Computed values

Y2Sc2CSb2 [I4/mmm] was studied in r²SCAN, where its field gradient Vzz (Y) equals -8.86 ×10²¹ V/m², its field gradient's asymmetry (Y) equals 0.00, its field gradient Vzz (Sc) equals -11.6 ×10²¹ V/m², its field gradient's asymmetry (Sc) equals 0.14, its quadrupole coupling size (Sc) equals 61.7 MHz and its highest NQR line (Sc) equals 13.2 MHz. a Mn4RhCo3(100) slab [I4/mmm] (10.1 Å thick) was studied in HSE06, where its density of states within about 0.2 eV of the Fermi level equals 0.332 states/eV per atom, its spin polarisation near the Fermi level equals -22.76 % and its largest spin moment on one atom equals 4.049 μB. CuReF6 [Cc] was studied in HSE06, where its calculated band gap equals 2.1 eV. Within r²SCAN, Y6C3Te [P2_1/m] is found to have a volume of 22 Å³/atom. Within vdW-DF-cx, distorted-rutile niobium dioxide [I4_1/a] is found to have a formation energy of -2.7 eV/atom. Experimentally, it has a formation enthalpy of -796.2 kJ/mol (298 K). The (021) surface of Pd5B [P21/c] was studied in r²SCAN, where its surface energy equals 1.7 J/m2. Hf2TiC2 [Pmmn] was studied in r²SCAN, where its calculated band gap equals 0.0 eV. Within r²SCAN, Sn substituting for Al (next to 1 C and 3 N) in Al6C3N2 [R-3m] (1 in 24) is found to have a lattice constant a of 3.275 Å, a lattice constant c of 40.33 Å, a mean distance from the doped site to its 4 nearest neighbours of 2.115 Å and a change in volume per atom of 1.325 %. Within r²SCAN, Gd2(CN2)NI [Cmmm] is found to have a bulk modulus of 86 GPa. Within r²SCAN + SOC, Rb2PbCd2Se4 [C2/m] is found to have a valence spin splitting of 0.00 meV, a valence spin splitting coefficient α of 0.00 eV Å, a conduction spin splitting of 0.00 meV and a conduction spin splitting coefficient α of 0.00 eV Å. Sr2InSnN [P2_1/m] was studied in r²SCAN+rVV10, where its field gradient Vzz (N) equals 3.03 ×10²¹ V/m², its field gradient's asymmetry (N) equals 0.37, its quadrupole coupling size (N) equals 1.50 MHz and its highest NQR line (N) equals 1.26 MHz. TaRu3 [Pm-3m] was studied in r²SCAN (remark: without LO-TO splitting), where its highest zone-center phonon frequency equals 203 cm-1.